DFT results

DFT (r2SCAN) gives KLa$_2$NbO$_6$ (space group C2/m, no. 12) an isochoric heat capacity C$_V$ at T = 50 K of 39 J/(mol K), an isochoric heat capacity C$_V$ at T = 100 K of 100 J/(mol K), an isochoric heat capacity C$_V$ at T = 200 K of 170 J/(mol K), an isochoric heat capacity C$_V$ at T = 298 K of 204 J/(mol K), an isochoric heat capacity C$_V$ at T = 600 K of 235 J/(mol K) and an isochoric heat capacity C$_V$ at T = 1000 K of 244 J/(mol K).
DFT (r2SCAN) predicts that europium hydride chloride (EuHCl) (space group P4/nmm, no. 129) has an isochoric heat capacity C$_V$ at T = 50 K of 21.0 J/(mol K), an isochoric heat capacity C$_V$ at T = 100 K of 38.1 J/(mol K), an isochoric heat capacity C$_V$ at T = 200 K of 48.0 J/(mol K), an isochoric heat capacity C$_V$ at T = 298 K of 54.6 J/(mol K), an isochoric heat capacity C$_V$ at T = 600 K of 66.9 J/(mol K) and an isochoric heat capacity C$_V$ at T = 1000 K of 71.4 J/(mol K).
DFT (r2SCAN) predicts that LaO$_{12}$Y$_7$ (space group C2/c, no. 15) has an isochoric heat capacity C$_V$ at T = 50 K of 52 J/(mol K), an isochoric heat capacity C$_V$ at T = 100 K of 166 J/(mol K), an isochoric heat capacity C$_V$ at T = 200 K of 332 J/(mol K), an isochoric heat capacity C$_V$ at T = 298 K of 406 J/(mol K), an isochoric heat capacity C$_V$ at T = 600 K of 472 J/(mol K) and an isochoric heat capacity C$_V$ at T = 1000 K of 490 J/(mol K).
r²SCAN+rVV10 gives AgSb2F12 (space group P-1) an isochoric heat capacity C$_V$ at T = 50 K of 80 J/(mol K), an isochoric heat capacity C$_V$ at T = 100 K of 164 J/(mol K), an isochoric heat capacity C$_V$ at T = 200 K of 258 J/(mol K), an isochoric heat capacity C$_V$ at T = 298 K of 304 J/(mol K), an isochoric heat capacity C$_V$ at T = 600 K of 352 J/(mol K) and an isochoric heat capacity C$_V$ at T = 1000 K of 366 J/(mol K).
DFT (r2SCAN) gives AgBiO$_6$Sr$_2$ (space group P2$_1$/c, no. 14) an isochoric heat capacity C$_V$ at T = 50 K of 44 J/(mol K), an isochoric heat capacity C$_V$ at T = 100 K of 102 J/(mol K), an isochoric heat capacity C$_V$ at T = 200 K of 173 J/(mol K), an isochoric heat capacity C$_V$ at T = 298 K of 205 J/(mol K), an isochoric heat capacity C$_V$ at T = 600 K of 236 J/(mol K) and an isochoric heat capacity C$_V$ at T = 1000 K of 245 J/(mol K).
DFT (r2SCAN) gives Co$_3$Ga$_2$Ge (space group Cmmm, no. 65) an isochoric heat capacity C$_V$ at T = 50 K of 30.6 J/(mol K), an isochoric heat capacity C$_V$ at T = 100 K of 88.2 J/(mol K), an isochoric heat capacity C$_V$ at T = 200 K of 129.0 J/(mol K), an isochoric heat capacity C$_V$ at T = 298 K of 139.8 J/(mol K), an isochoric heat capacity C$_V$ at T = 600 K of 147.0 J/(mol K) and an isochoric heat capacity C$_V$ at T = 1000 K of 148.8 J/(mol K).
DFT (r2SCAN) predicts that L10 AuFe has an isochoric heat capacity C$_V$ at T = 50 K of 20.0 J/(mol K), an isochoric heat capacity C$_V$ at T = 100 K of 37.0 J/(mol K), an isochoric heat capacity C$_V$ at T = 200 K of 46.0 J/(mol K), an isochoric heat capacity C$_V$ at T = 298 K of 48.0 J/(mol K), an isochoric heat capacity C$_V$ at T = 600 K of 49.4 J/(mol K) and an isochoric heat capacity C$_V$ at T = 1000 K of 49.8 J/(mol K).
DFT (r2SCAN) gives barium peroxide (BaO$_2$) (space group C2/c, no. 15) an isochoric heat capacity C$_V$ at T = 50 K of 19.8 J/(mol K), an isochoric heat capacity C$_V$ at T = 100 K of 42.0 J/(mol K), an isochoric heat capacity C$_V$ at T = 200 K of 58.5 J/(mol K), an isochoric heat capacity C$_V$ at T = 298 K of 64.2 J/(mol K), an isochoric heat capacity C$_V$ at T = 600 K of 71.1 J/(mol K) and an isochoric heat capacity C$_V$ at T = 1000 K of 73.2 J/(mol K). In experiments on BaO2 (I4/mmm), the heat capacity is 66.9 J/(mol K) (298 K).
DFT (r2SCAN) gives Al$_9$Sr$_5$ (space group R$\bar{3}$m, no. 166) an isochoric heat capacity C$_V$ at T = 50 K of 94 J/(mol K), an isochoric heat capacity C$_V$ at T = 100 K of 218 J/(mol K), an isochoric heat capacity C$_V$ at T = 200 K of 305 J/(mol K), an isochoric heat capacity C$_V$ at T = 298 K of 328 J/(mol K), an isochoric heat capacity C$_V$ at T = 600 K of 343 J/(mol K) and an isochoric heat capacity C$_V$ at T = 1000 K of 347 J/(mol K).
DFT (r2SCAN) gives calcite-type cadmium carbonate (CdCO3) an isochoric heat capacity C$_V$ at T = 50 K of 19.0 J/(mol K), an isochoric heat capacity C$_V$ at T = 100 K of 43.0 J/(mol K), an isochoric heat capacity C$_V$ at T = 200 K of 66.5 J/(mol K), an isochoric heat capacity C$_V$ at T = 298 K of 80.0 J/(mol K), an isochoric heat capacity C$_V$ at T = 600 K of 104.0 J/(mol K) and an isochoric heat capacity C$_V$ at T = 1000 K of 115.5 J/(mol K). In experiments on CdCO3 (R-3c), the heat capacity is 82.4 J/(mol K) (298 K).
DFT (r2SCAN) gives neodymium oxytungstate (Nd$_2$WO$_6$) (space group P2$_1$2$_1$2$_1$, no. 19) an isochoric heat capacity C$_V$ at T = 50 K of 35.1 J/(mol K), an isochoric heat capacity C$_V$ at T = 100 K of 80.1 J/(mol K), an isochoric heat capacity C$_V$ at T = 200 K of 141.3 J/(mol K), an isochoric heat capacity C$_V$ at T = 298 K of 174.6 J/(mol K), an isochoric heat capacity C$_V$ at T = 600 K of 208.8 J/(mol K) and an isochoric heat capacity C$_V$ at T = 1000 K of 218.7 J/(mol K).
DFT (r2SCAN) predicts that distorted perovskite strontium hafnium sulfide (SrHfS3) has an isochoric heat capacity C$_V$ at T = 50 K of 36.5 J/(mol K), an isochoric heat capacity C$_V$ at T = 100 K of 75.5 J/(mol K), an isochoric heat capacity C$_V$ at T = 200 K of 106.5 J/(mol K), an isochoric heat capacity C$_V$ at T = 298 K of 115.5 J/(mol K), an isochoric heat capacity C$_V$ at T = 600 K of 122.5 J/(mol K) and an isochoric heat capacity C$_V$ at T = 1000 K of 124.0 J/(mol K).
DFT (r2SCAN) gives magnesium orthovanadate (Mg$_3$V$_2$O$_8$) (space group Cmce, no. 64) an isochoric heat capacity C$_V$ at T = 50 K of 17 J/(mol K), an isochoric heat capacity C$_V$ at T = 100 K of 75 J/(mol K), an isochoric heat capacity C$_V$ at T = 200 K of 177 J/(mol K), an isochoric heat capacity C$_V$ at T = 298 K of 231 J/(mol K), an isochoric heat capacity C$_V$ at T = 600 K of 292 J/(mol K) and an isochoric heat capacity C$_V$ at T = 1000 K of 312 J/(mol K).
r²SCAN+U gives GaLiO$_8$V$_4$ (space group I$\bar{4}$, no. 82) an isochoric heat capacity C$_V$ at T = 50 K of 17 J/(mol K), an isochoric heat capacity C$_V$ at T = 100 K of 73 J/(mol K), an isochoric heat capacity C$_V$ at T = 200 K of 188 J/(mol K), an isochoric heat capacity C$_V$ at T = 298 K of 255 J/(mol K), an isochoric heat capacity C$_V$ at T = 600 K of 321 J/(mol K) and an isochoric heat capacity C$_V$ at T = 1000 K of 339 J/(mol K).
r²SCAN+rVV10 gives NH4CN7 (space group P21) an isochoric heat capacity C$_V$ at T = 50 K of 35 J/(mol K), an isochoric heat capacity C$_V$ at T = 100 K of 70 J/(mol K), an isochoric heat capacity C$_V$ at T = 200 K of 112 J/(mol K), an isochoric heat capacity C$_V$ at T = 298 K of 143 J/(mol K), an isochoric heat capacity C$_V$ at T = 600 K of 212 J/(mol K) and an isochoric heat capacity C$_V$ at T = 1000 K of 260 J/(mol K).
DFT (r2SCAN) predicts that ZrW2O8 (space group Pmn21) has an isochoric heat capacity C$_V$ at T = 50 K of 51 J/(mol K), an isochoric heat capacity C$_V$ at T = 100 K of 104 J/(mol K), an isochoric heat capacity C$_V$ at T = 200 K of 170 J/(mol K), an isochoric heat capacity C$_V$ at T = 298 K of 204 J/(mol K), an isochoric heat capacity C$_V$ at T = 600 K of 249 J/(mol K) and an isochoric heat capacity C$_V$ at T = 1000 K of 264 J/(mol K). Measurements on ZrW2O8 (α, P213) find a heat capacity of 207.01 J/(mol K) (298.15 K).
r²SCAN+U predicts that spinel zinc cobaltite (ZnCo2O4) has an isochoric heat capacity C$_V$ at T = 50 K of 8.4 J/(mol K), an isochoric heat capacity C$_V$ at T = 100 K of 32.9 J/(mol K), an isochoric heat capacity C$_V$ at T = 200 K of 84.0 J/(mol K), an isochoric heat capacity C$_V$ at T = 298 K of 119.0 J/(mol K), an isochoric heat capacity C$_V$ at T = 600 K of 156.8 J/(mol K) and an isochoric heat capacity C$_V$ at T = 1000 K of 168.0 J/(mol K).
r²SCAN+rVV10 predicts that iodosyl trifluoride (IOF$_3$) (space group P2$_1$2$_1$2$_1$, no. 19) has an isochoric heat capacity C$_V$ at T = 50 K of 29.0 J/(mol K), an isochoric heat capacity C$_V$ at T = 100 K of 55.5 J/(mol K), an isochoric heat capacity C$_V$ at T = 200 K of 86.0 J/(mol K), an isochoric heat capacity C$_V$ at T = 298 K of 101.5 J/(mol K), an isochoric heat capacity C$_V$ at T = 600 K of 117.5 J/(mol K) and an isochoric heat capacity C$_V$ at T = 1000 K of 122.0 J/(mol K).
r²SCAN+U predicts that manganese(IV) carbonate (Mn(CO$_3$)$_2$) (space group P2$_1$/c, no. 14) has an isochoric heat capacity C$_V$ at T = 50 K of 12.6 J/(mol K), an isochoric heat capacity C$_V$ at T = 100 K of 44.1 J/(mol K), an isochoric heat capacity C$_V$ at T = 200 K of 94.5 J/(mol K), an isochoric heat capacity C$_V$ at T = 298 K of 127.8 J/(mol K), an isochoric heat capacity C$_V$ at T = 600 K of 180.9 J/(mol K) and an isochoric heat capacity C$_V$ at T = 1000 K of 205.2 J/(mol K).
r²SCAN+rVV10 gives artroeite (AlF$_3$H$_2$O$_2$Pb) an isochoric heat capacity C$_V$ at T = 50 K of 30.6 J/(mol K), an isochoric heat capacity C$_V$ at T = 100 K of 64.8 J/(mol K), an isochoric heat capacity C$_V$ at T = 200 K of 117.0 J/(mol K), an isochoric heat capacity C$_V$ at T = 298 K of 148.5 J/(mol K), an isochoric heat capacity C$_V$ at T = 600 K of 187.2 J/(mol K) and an isochoric heat capacity C$_V$ at T = 1000 K of 202.5 J/(mol K).
DFT (r2SCAN) gives L10 PtV an isochoric heat capacity C$_V$ at T = 50 K of 12.6 J/(mol K), an isochoric heat capacity C$_V$ at T = 100 K of 30.6 J/(mol K), an isochoric heat capacity C$_V$ at T = 200 K of 43.4 J/(mol K), an isochoric heat capacity C$_V$ at T = 298 K of 46.8 J/(mol K), an isochoric heat capacity C$_V$ at T = 600 K of 49.0 J/(mol K) and an isochoric heat capacity C$_V$ at T = 1000 K of 49.6 J/(mol K).
DFT (r2SCAN) predicts that Ge3Si (space group P-4m2) has an isochoric heat capacity C$_V$ at T = 50 K of 21.2 J/(mol K), an isochoric heat capacity C$_V$ at T = 100 K of 48.8 J/(mol K), an isochoric heat capacity C$_V$ at T = 200 K of 78.4 J/(mol K), an isochoric heat capacity C$_V$ at T = 298 K of 88.8 J/(mol K), an isochoric heat capacity C$_V$ at T = 600 K of 96.8 J/(mol K) and an isochoric heat capacity C$_V$ at T = 1000 K of 98.8 J/(mol K).
DFT (r2SCAN) predicts that Cu$_2$In$_2$SSe$_3$ (space group C2, no. 5) has an isochoric heat capacity C$_V$ at T = 50 K of 75.2 J/(mol K), an isochoric heat capacity C$_V$ at T = 100 K of 136.0 J/(mol K), an isochoric heat capacity C$_V$ at T = 200 K of 178.4 J/(mol K), an isochoric heat capacity C$_V$ at T = 298 K of 189.6 J/(mol K), an isochoric heat capacity C$_V$ at T = 600 K of 196.8 J/(mol K) and an isochoric heat capacity C$_V$ at T = 1000 K of 198.4 J/(mol K).
r²SCAN+rVV10 gives Br$_6$Na$_3$Sm (space group R$\bar{3}$, no. 148) an isochoric heat capacity C$_V$ at T = 50 K of 127 J/(mol K), an isochoric heat capacity C$_V$ at T = 100 K of 200 J/(mol K), an isochoric heat capacity C$_V$ at T = 200 K of 235 J/(mol K), an isochoric heat capacity C$_V$ at T = 298 K of 243 J/(mol K), an isochoric heat capacity C$_V$ at T = 600 K of 248 J/(mol K) and an isochoric heat capacity C$_V$ at T = 1000 K of 249 J/(mol K).